| Formula | Symmetry | System | Functional | Remark | Result |
|---|---|---|---|---|---|
| Ag2MnInSe4 | No. 82 | - | r2SCAN+rVV10 | - | magnetisation μ_0M 0.22 T; spin polarisation at the Fermi level 100 % |
| SnS2 | No. 227 | tin interstitial (Sn_i) | r2SCAN with HSE06 band edges | further charges may be stable | (4+/2+) charge transition level above the VBM 0.75 eV; (4+/2+) charge transition level below the CBM 1.33 eV |